Calculated properties

Calculations on BaIr2B2 in I4/mmm with DFT-HSE06 yield a theoretical band gap of 0.00 eV. Calculations on the (301) surface of InAl4As5 in P21 with r2SCAN+rVV10 yield a surface energy of 0.84 J/m². With DFT-HSE06, we obtain for F6 Re1 Tl1 in R-3m a theoretical least direct gap of 1.97 eV. Calculations on a Cu(111)/GaSe(0001) [P63/mmc] stack, lattice match 2 with r2SCAN+rVV10 (remark: this method failed a lab check: work of separation) yield a work of separation of 0.608 J/m². Calculations on Cl6 Li2 Mo1 in R-3 with r2SCAN+U+rVV10 yield an energy above hull of 0.0 meV/atom and a density of 2.78 g/cm³. With DFT-r2SCAN, we obtain for As1 C1 Ti1 V1 in P63mc a shear modulus of 134 GPa, a Young's modulus of 327 GPa, a Poisson ratio of 0.22, a density of 6.19 g/cm³, a hydrostatic bulk modulus of 197 GPa and a universal anisotropy index of 0.25. With r2SCAN with spin–orbit coupling, we obtain for Co1 Pt2 in Pnma a magnetic anisotropy constant of 0.78 MJ/m³, a magnetic anisotropy energy of 0.21 meV per magnetic atom, a magnetic anisotropy field of 2.5 T, a magnetic hardness parameter of 1.27 and a spin magnetisation of 0.78 T. Calculations on Ga3 V1 in I4/mmm with DFT-r2SCAN yield a shear modulus of 91.8 GPa, a Young's modulus of 223 GPa, a Poisson ratio of 0.22, a density of 7.51 g/cm³, a hydrostatic bulk modulus of 130 GPa and a universal anisotropy index of 0.15. With DFT-PBEsol, we obtain for Cd1 S2 Zn1 in P4/mmm (lattice parameters set to CdZnSe2 values) an elastic Debye temperature of 262.7 K. With DFT-r2SCAN, we obtain for B1 In2 Sc6 in Fm-3m a wavelength (dip in reflectance) of 490 nm and a reflectance (dip in reflectance) of 42 %. With r2SCAN+rVV10 with HSE06 band edges, we obtain for CdP2(100) covered by trigonal La2O3(01-11) a valence offset (film less substrate) of -2.15 eV and a conduction offset (film less substrate) of 1.00 eV. With DFT-r2SCAN, we obtain for Rb6 Sn6 Tl6 Zn1 in R-3 a bulk modulus of 16 GPa.